Calculated properties

Within r2SCAN, KGaOSe (Pmm2) is found to have a cell volume (Z = 1) of 89.29 Å³.
Ag5In (P4/mmm) was studied in PBEsol, where its cell volume (6 atoms) equals 105.6 Å³.
Within r2SCAN+rVV10, CuAlP2S6 (R3) is found to have a cell volume (hexagonal axes) of 593.4 Å³ and a number of formula units Z of 3.
Within PBE, Sc2Mn9Co3P7 (Pm) is found to have a cell volume (21 atoms) of 254.5 Å³.
Al3P2As (Pmn2_1) was studied in GFN1-xTB (tight binding), where its cell volume equals 257.5 Å³, its number of atoms in the cell equals 12 and its volume per atom equals 21.46 Å³.
Ir2Co5NiGe4 (Fmm2) was studied in SevenNet-0 (machine-learned potential), where its cell volume equals 616.4 Å³ and its number of formula units Z equals 4.
Within PBEsol, Pb2CdBi2 (I4/mmm) is found to have a cell volume (10 atoms) of 347.4 Å³.
Within LDA, Lu2PN2 (I4/mmm) is found to have a cell volume of 147.4 Å³ and a number of atoms in the cell of 10.
YOI (R-3m) was studied in MACE-MPA-0+D3(BJ) (machine-learned potential), where its cell volume (hexagonal axes, 18 atoms) equals 426.8 Å³ and its volume per atom equals 23.71 Å³.
NbW2MoS8 (P-6m2) was studied in GFN1-xTB (tight binding), where its cell volume (Z = 1) equals 204.2 Å³ and its volume per atom equals 17.02 Å³.
Within r2SCAN+D4, YNbN2I2 (P2_1/m) is found to have a cell volume (Z = 2) of 303.8 Å³.
Within r2SCAN, TiAgCuAl (F-43m) is found to have a cell volume of 239.9 Å³, a number of formula units Z of 4 and a volume per atom of 14.99 Å³.
Within HSE06, Y2SbSe (C2/m) is found to have a cell volume of 212.8 Å³ and a number of atoms in the cell of 8.
Cu3Au-type TaIr3 was studied in optB88-vdW, where its cell volume equals 60.35 Å³ and its number of atoms in the cell equals 4.
GeZr2O6 (C222) was studied in MACE-MPA-0+D3(BJ) (machine-learned potential), where its cell volume (18 atoms) equals 410.3 Å³.
Within MACE-MPA-0 (machine-learned potential), MnGa2Se4 (I-4) is found to have a cell volume of 360.6 Å³ and a number of formula units Z of 2.